SrB4O7 in Pmn21 was studied in r2SCAN, where its depth of the self-trapped hole's level equals 2.49 eV and its hole self-trapping energy equals 1.018 eV.